Computed values

According to MACE-MPA-0 (machine-learned potential), neutral v_V in Si6 Ta1 V2 (C222, #21) (36-atom cell, from the pure elements) has an energy of formation of 3.26 eV. At the r2SCAN meta-GGA level, Er1 Pt1 Sn1 (P-62m, #189) shows a 450 nm reflectance of 40 %, a 550 nm reflectance of 47 %, a 633 nm reflectance of 55 % and a 650 nm reflectance of 55 %.